HSE06 run on monoclinic HfO₂ (P2₁/c, no. 14), C_{O}–Si_{Hf} pair (remark: C_O–Si_Hf(+6) has rearranged away from the named sites; C_O–Si_Hf(+6) may not be converged; shallow levels aren't counted) finished: highest stable charge = 6 e